With r²SCAN, we obtain for HfRu₂Ge (P4/mmm, No. 123) (remark: doubtful: the k-mesh, or the interpolation on it, may be too coarse) a thermal expansion coefficient across the c axis at 300 K of 7.331 10⁻⁶/K and a thermal expansion coefficient along the c axis at 300 K of 9.080 10⁻⁶/K.